Computed values

* TaAlBa2O6 (Fm-3m): r²SCAN lattice thermal conductivity (κ_xx + κ_yy + κ_zz)/3 at 300 K 8.724 W/(m·K), isotropic average of the lattice thermal conductivity tensor at 300 K in the absence of isotopic disorder 8.762 W/(m·K)